DFT results

Task: estimate the r2SCAN+U result for pyrophanite (MnO3Ti) in R-3, no. 148.
Answer: overpotential for water oxidation to O₂ 0.53 V, reaction free energy of the OH* → O* step 1.76 eV and OH* binding free energy ΔG_OH 0.87 eV